DFT results

Fe2AlB2 MAB phase, dilute Nb impurity
functional: r²SCAN
remark: it replaces Fe
dissolution energy at saturation: 1.83 eV
solute-induced volume change: 7.7 Å³ per solute atom
solute magnetic moment: -0.1 Bohr magnetons

Al7 Ga2 W2 (space group No. 12)
functional: r²SCAN
calculated Eg: 0.0 eV

Hf1 Sr1 Te3 (space group No. 12), at a temperature of 600 K
functional: r2SCAN+rVV10
κL along a in a single 100 nm grain: 0.93 W m⁻¹ K⁻¹
κL along b in a single 100 nm grain: 0.83 W m⁻¹ K⁻¹
single-grain lattice thermal conductivity κl (c axis, 100 nm grain): 0.61 W m⁻¹ K⁻¹

Au1 Fr1 Sn2 (space group No. 63)
functional: r²SCAN
formation energy from the elements: -0.3 eV per atom